DFT results

Task: estimate the r²SCAN+rVV10 result for the zinc gallium selenide Zn<sub>3</sub>Ga<sub>2</sub>Se<sub>6</sub> (P3m1).
Answer: magnetic moment 0.00 μB per formula unit

Task: estimate the PBEsol result for the lithium bismuth oxide LiBi<sub>3</sub>O<sub>5</sub> (I23).
Answer: magnetic moment 0.00 μB per formula unit

Q: What does r²SCAN give for nickel(II) chloride (P-3m1) (remark: other calculations of this phase find no net moment)?
A: The magnetic moment is 2.00 μB per formula unit.

Task: estimate the PBE+U result for Gd3Ru6B2Sn2 (P-62m) (remark: another spin order may be lower).
Answer: magnetic moment 20.76 μB per formula unit

Task: estimate the r²SCAN result for Cr<sub>3</sub>RuRh<sub>2</sub> intermetallic (P4/mmm).
Answer: magnetic moment 0.00 μB per formula unit

Q: What does r²SCAN give for W<sub>3</sub>Fe intermetallic (R-3m) (remark: another spin order may be lower)?
A: The magnetic moment is 2.64 μB per formula unit.

Task: estimate the r²SCAN+U result for dysprosium chromate (I4<sub>1</sub>/amd) (remark: 4f moments left out).
Answer: magnetic moment 1.00 μB per formula unit

Q: What does HSE06 give for Ag2CdSnTe4 (I-4)?
A: The magnetic moment is 0.00 μB per formula unit.